Computed values

- CaGaI$_3$ (Pnma): r²SCAN total magnetic moment per formula unit 0.00 μB